Computed values

With DFT-HSE06, we obtain for HgZn₃Cd₂S₅Te in No. 1 a mixing energy relative to Cd₂Zn₄S₅Te and Cd₂Hg₄S₅Te in the P3 structure of -4.462 meV atom⁻¹.